Compound  Space group  Theory  Result
tetragonal As1 Be1 Na1 Ni2  I4/mmm  r²SCAN+rVV10  unit cell volume 271.4 Å³; number of atoms in the cell 20
CoIrPt14  Amm2  r²SCAN  unit cell volume 483.2 Å³; number of formula units Z 2
monoclinic Bi1 O6 Sr2 Ta1  C2/m  r²SCAN  unit cell volume 295.6 Å³; number of formula units Z 2
orthorhombic calcium tungsten oxide  Cmc21  r²SCAN  unit cell volume 308.4 Å³; number of formula units Z 4; volume per atom 12.85 Å³